Simulation summary

* SiGe (P63/mmc, No. 194): DFT-r2SCAN unit cell volume 71.39 Å³, number of formula units Z 2
* Cu3TiTe4 (P-43m): r2SCAN+rVV10 cell volume 201.4 Å³, number of atoms in the cell 8
* KSiBO4 (Cm, No. 8): DFT-r2SCAN volume of the conventional unit cell 329.8 Å³, number of atoms in the cell 28
* Ba5Pt2O9(O2) (C2/c, No. 15): DFT-r2SCAN unit cell volume (72 atoms) 1124 Å³
* BaSrZnSb2 (Cmc21, No. 36): PET-OMat-S (machine-learned potential) cell volume 695.5 Å³, number of atoms in the cell 20
* Ga2S3 (I-4): r2SCAN+rVV10 volume of the unit cell 902.8 Å³, number of formula units Z 8, volume per atom 22.57 Å³
* MoAlN2 (P3m1, No. 156): DFT-PBEsol unit-cell volume 44.18 Å³, number of atoms in the cell 4, volume per atom 11.04 Å³
* MnF3 (manganic fluoride) (Pm-3m, No. 221): r2SCAN+U volume of the unit cell 56.52 Å³, number of atoms in the cell 4, volume per atom 14.13 Å³
* Li4Sr3Ge2N6 (C2/m, No. 12): DFT-PBEsol cell volume 382.4 Å³, number of atoms in the cell 30, volume per atom 12.75 Å³
* Ag2PbSiS2Se2 (C2, No. 5): PET-MAD-S 1.6 (machine-learned potential) unit cell volume 382.1 Å³, number of formula units Z 2
* La2NiVO6 (P21/c, No. 14): PBE+U volume of the conventional unit cell 246.6 Å³, number of atoms in the cell 20, volume per atom 12.33 Å³
* IrAl4Ge (I4/mcm, No. 140): DFT-r2SCAN unit cell volume (Z = 4) 400.6 Å³, volume per atom 16.69 Å³
* BaPdP (P63/mmc, No. 194): DFT-r2SCAN unit cell volume (6 atoms) 146.4 Å³, volume per atom 24.39 Å³
* SrMgAuSi2 (F222, No. 22): DFT-PBEsol unit cell volume 399.2 Å³, number of atoms in the cell 20
* CuSiO3 (copper(II) metasilicate) (P-1, No. 2): r2SCAN+U+rVV10 unit-cell volume (20 atoms) 219.6 Å³
* LiCa2Co3O6 (Fmmm, No. 69): PBE+U cell volume (96 atoms) 1110 Å³, volume per atom 11.56 Å³
* ScVSbO6 (C2/c): r2SCAN+U cell volume 406.1 Å³, number of formula units Z 4, volume per atom 11.28 Å³
* Mg2Cu (P63/mmc, No. 194): r2SCAN+rVV10 unit cell volume (6 atoms) 103.4 Å³
* Nb2VO3 (P4/mmm, No. 123): DFT-r2SCAN volume of the conventional unit cell 71.22 Å³, number of atoms in the cell 6, volume per atom 11.87 Å³
* Ti3In (I4/mmm): DFT (LDA) unit cell volume 135.0 Å³, number of atoms in the cell 8
* LaVO4 (P21/c): DFT-PBEsol unit-cell volume (24 atoms) 326.6 Å³
* YNi4Al (Cmmm, No. 65): DFT-r2SCAN unit cell volume 165.9 Å³, number of atoms in the cell 12
* YHg2 (P6/mmm, No. 191): DFT-r2SCAN unit-cell volume 71.64 Å³, number of atoms in the cell 3
* YMgScZrO6 (R3, No. 146): DFT-r2SCAN unit cell volume (hexagonal axes, Z = 3) 368.7 Å³